Simulation summary

SnNbO3 (space group C2/c, #15) by r2SCAN+rVV10 → cell volume (Z = 8) 578.8 Å³
C26H12N4S2 (space group P-1, #2) by r2SCAN+rVV10 → cell volume V 474.8 Å³, number of atoms in the cell 44, volume per atom 10.79 Å³
B2 MgAg (space group Pm-3m) by LAK → unit cell volume (2 atoms) 38.17 Å³, volume per atom 19.09 Å³
cubic Pb2ScNbO6 (space group Fm-3m) by SevenNet-0 (machine-learned potential) → unit-cell volume 557.1 Å³, number of formula units Z 4
Tb4Ga2O9 (space group P21/c, #14) by r2SCAN → volume of the unit cell (60 atoms) 849.6 Å³
C4Cl3CoO4Si (space group R3, #146) by HSE06+D3 → unit cell volume (hexagonal axes, Z = 3) 779.5 Å³
K2Li2PtO4 (space group C2/m, #12) by SevenNet-0 (machine-learned potential) → cell volume (18 atoms) 228.5 Å³
Nb5C6 (space group P63/mcm, #193) by PBEsol → unit-cell volume 257.8 Å³, number of formula units Z 2
HfRuNiAl (space group F-43m, #216) by PET-OMat-S (machine-learned potential) → unit cell volume 236.8 Å³, number of formula units Z 4, volume per atom 14.80 Å³
ScPd7Ge2 (space group I4/mmm) by r2SCAN → volume of the unit cell (Z = 2) 322.0 Å³
orthorhombic MoGe2 by r2SCAN → cell volume 188.5 Å³, number of formula units Z 4
InZrF5 (space group Imm2, #44) by r2SCAN+SOC → cell volume 300.2 Å³, number of atoms in the cell 14